Crystal  Space group  Theory  Result
monoclinic Tl2BaMoCl8  P2/m, monoclinic  r2SCAN+U+rVV10  distance to the next valence band of its spin 0.13 eV
trigonal Rb2GdYSe4  P-3m1, trigonal  r2SCAN+rVV10  distance to the next valence band of its spin 0.00 eV
monoclinic SrMnF5  C2/c, monoclinic  r2SCAN+U  distance to the next valence band of its spin 1.26 eV
monoclinic KLi3Cu4F12  C2/m, monoclinic  r2SCAN  distance to the next valence band of its spin 0.16 eV
orthorhombic SrMnF4  Cmcm, orthorhombic  r2SCAN+U  distance to the next valence band of its spin 0.00 eV
tetragonal RbBaNpS4  I4mm, tetragonal  r2SCAN+rVV10  distance to the next valence band of its spin 0.37 eV
monoclinic dichromium pentafluoride  C2/c, monoclinic  r2SCAN+U  distance to the next valence band of its spin 0.06 eV
monoclinic iron(II) carbonate  C2/c, monoclinic  r2SCAN+U  distance to the next valence band of its spin 0.00 eV
orthorhombic Mg14ZnCoO16  Pmmm, orthorhombic  r2SCAN+U  distance to the next valence band of its spin 0.19 eV
triclinic KGdCl4  P-1, triclinic  r2SCAN+rVV10  distance to the next valence band of its spin 0.00 eV
monoclinic Ca3Th2PuAs6  C2/m, monoclinic  r2SCAN+rVV10  distance to the next valence band of its spin 0.08 eV
trigonal CsMnCrF6  P312, trigonal  r2SCAN+U  distance to the next valence band of its spin 0.00 eV; distance to the valence top of the other spin 2.77 eV
monoclinic Cs2PO4  P2_1/m, monoclinic  r2SCAN+rVV10  distance to the next valence band of its spin 0.02 eV; distance to the valence top of the other spin 0.39 eV
MgScCrS4  Imma  r2SCAN  distance to the next valence band of its spin 0.00 eV
KNp(SO4)2  P-1  r2SCAN  distance to the next valence band of its spin 0.00 eV; distance to the valence top of the other spin 2.80 eV
monoclinic BaMn(SO4)2  C2/m, monoclinic  r2SCAN+U  distance to the next valence band of its spin 0.11 eV
trigonal HgRu2O6  P-31m, trigonal  r2SCAN  distance to the next valence band of its spin 0.20 eV
monoclinic RbAgPuCl5  C2/c, monoclinic  r2SCAN+rVV10  distance to the next valence band of its spin 0.00 eV; distance to the valence top of the other spin 1.37 eV
rhombohedral K2MnGeF6  R-3, rhombohedral  r2SCAN+U  distance to the next valence band of its spin 0.40 eV
monoclinic Na2CuBe2O4  C2/m, monoclinic  r2SCAN  distance to the next valence band of its spin 0.09 eV
rhombohedral Na4Ce3HoS8  R-3m, rhombohedral  r2SCAN  distance to the next valence band of its spin 0.00 eV; distance to the valence top of the other spin 2.05 eV
cubic Tl4AgZn3F12  Im-3m, cubic  r2SCAN  distance to the next valence band of its spin 0.22 eV
hexagonal BaMnS3  P6_3/mmc, hexagonal  r2SCAN  distance to the next valence band of its spin 0.24 eV
triclinic CaAuF6  P-1, triclinic  r2SCAN  distance to the next valence band of its spin 1.00 eV
monoclinic RaCoF6  C2/m, monoclinic  r2SCAN+U  distance to the next valence band of its spin 0.02 eV
NiAl2S4  R-3m  r2SCAN+rVV10  distance to the next valence band of its spin 0.09 eV
orthorhombic Rb2MnSiS4  Fddd, orthorhombic  r2SCAN+rVV10  distance to the next valence band of its spin 0.00 eV
orthorhombic RbBeCrS3  Cmcm, orthorhombic  r2SCAN  distance to the next valence band of its spin 0.01 eV
Gd5O4(TeO3)2Br3  C2/m  r2SCAN  distance to the next valence band of its spin 0.00 eV
tetragonal strontium cobalt vanadate  I4_1cd, tetragonal  r2SCAN+U  distance to the next valence band of its spin 0.00 eV
Rb3Ba2NpS6  C2/m  r2SCAN+rVV10  distance to the next valence band of its spin 0.25 eV
triclinic Tl2MnScO6  P1, triclinic  r2SCAN  distance to the next valence band of its spin 1.09 eV